DFT results

According to hybrid DFT (HSE06), LaAsO3 (1 0 -1) in No. 11 (As termination above 2 O, from the bulk band edges) has a surface ionization energy of 6.3 eV. At the hybrid DFT (HSE06) level, SiO2 (10-10) in No. 182 (half a layer of O termination above Si2O, from the bulk band edges) shows a surface ionization energy of 9.4 eV. Experimentally, SiO2 (amorphous) has a surface ionisation energy of 9.4 eV. At the DFT (r2SCAN) level, MoCaO4 (1 0 1) in No. 141 (Ca termination above 2 O, from the bulk band edges) shows a surface ionization energy of 6.7 eV. According to hybrid DFT (HSE06), Cs3PuO4(OH)2·3H2O (1 0 0) in No. 15 (half a layer of CsO termination above H, from the bulk band edges) has a surface ionization energy of 6.1 eV.